Simulation summary

Formula  Symmetry  Case  Method  Remark  Result
WP2O7  P21  -  r²SCAN+U  -  mean Bader atomic volume of tungsten 11.3 Å3; mean Bader atomic volume of phosphorus 2.8 Å3; mean Bader atomic volume of oxygen 16.2 Å3
AgZn2InTe4  I-42m  holes  r²SCAN + spin-orbit coupling  The undoped crystal's own electrons and holes change the coefficient by 10 μV/K or more up to 10¹⁸ per cm³ at 900 K, and the second set's often at heavier doping and lower temperature too. Those values hang on the gap, and on giving electrons and holes the same relaxation time. r2SCAN usually makes a gap too narrow. HSE06 gives these bands a gap of 1.28 eV  Seebeck coefficient at 300 K and a carrier concentration of 1e+18 cm⁻³ 420 uV/K; Seebeck coefficient at 300 K and a carrier concentration of 1e+19 cm⁻³ 244 uV/K; Seebeck coefficient at 300 K and a carrier concentration of 1e+20 cm⁻³ 107 uV/K; Seebeck coefficient at 300 K and a carrier concentration of 1e+21 cm⁻³ 31 uV/K